Compound  Space group  Theory  Remark  Result
EuRu₈Zn₃  I4₁/amd  PBE+U  -  unit-cell volume 757.4 Å³; number of formula units Z 4; volume per atom 15.78 Å³
Mn₂Rh₃Ge  P6₃/mmc  PET-OMat-S (machine-learned potential)  not the ground state  unit-cell volume (12 atoms) 182.9 Å³
antifluorite dimagnesium germanide  -  r2SCANh  -  unit-cell volume (12 atoms) 256.7 Å³
KCuGe  P2₁3  r2SCAN meta-GGA  -  unit-cell volume (12 atoms) 290.8 Å³
Cd₂Hg₂ZnSe₃S₂  Cm  GGA-PBEsol  -  unit-cell volume 514.3 Å³; number of atoms in the cell 20; volume per atom 25.71 Å³
LaPt₂Al  Pnma  r2SCAN meta-GGA  -  unit-cell volume 332.6 Å³; number of atoms in the cell 16
Au₄SnSb  P4/mmm  PET-OMat-S (machine-learned potential)  -  unit-cell volume 124.6 Å³; number of formula units Z 1
Zr7WMo8O32  I-42m  r2SCAN+U  -  unit-cell volume 1005 Å³; number of atoms in the cell 96; volume per atom 10.47 Å³
BaBiSe₃  Imma  HSE06 hybrid DFT  -  unit-cell volume 637.3 Å³; number of atoms in the cell 20
VSeTe  P3m1  rVV10  -  unit-cell volume (3 atoms) 71.48 Å³
TaN  P63/mmc  GGA-PBE  -  unit-cell volume (Z = 2) 43.17 Å³
Ru₃Pt  P6̄m2  PET-OMAD-S (machine-learned potential)  -  unit-cell volume (4 atoms) 54.89 Å³; volume per atom 13.72 Å³
Zn₂Sn₃O₈  P6₃mc  HSE06 hybrid DFT  -  unit-cell volume (Z = 2) 316.2 Å³
Mg₃Y₃AgZn₂  P6̄2m  GGA-PBEsol  -  unit-cell volume (Z = 1) 200.3 Å³
BaSc₂Zn₂  Cmmm  HSE12s  -  unit-cell volume 278.3 Å³; number of atoms in the cell 10; volume per atom 27.83 Å³
Ca₃ZnMnO₆  R3̄c  r2SCAN meta-GGA  -  unit-cell volume (hexagonal axes) 760.3 Å³; number of formula units Z 6; volume per atom 11.52 Å³